DFT results

| Crystal | Space group | Functional | Computed lowest direct bandgap [eV] | expt. |
|---|---|---|---|---|
| 8H-SiC | P63mc | HSE | 4.44 | SiC (3C, F-43m): smallest direct gap = 6.0 eV (298 K) |